First-principles data

| formula | space group | theory | Fröhlich coupling α of the electrons | binding of the electrons' large polaron [meV] | Fröhlich coupling α of the holes | binding of the holes' large polaron [meV] | mean energy of the longitudinal polar phonons [meV] | electronic permittivity behind the polarons |
|---|---|---|---|---|---|---|---|---|
| HfS<sub>2</sub> | R-3m | DFT (r2SCAN) | 2.07 | 74.1 | 1.75 | 61.0 | 35 | 6.15 |